DFT results

LiSc4Se5S (C2/m); r²SCAN; unit cell volume (Z = 2) 472.1 Å³
tetragonal BiMgK (No. 129); r²SCAN; volume of the unit cell (6 atoms) 201.4 Å³; volume per atom 33.57 Å³
trigonal Zr<sub>3</sub>Be<sub>2</sub>PbSi<sub>2</sub>Bi (No. 156); r²SCAN; conventional cell volume (9 atoms) 171.2 Å³; volume per atom 19.02 Å³
hexagonal AuSrP (No. 187); HSE; conventional cell volume (Z = 1) 69.77 Å³; volume per atom 23.26 Å³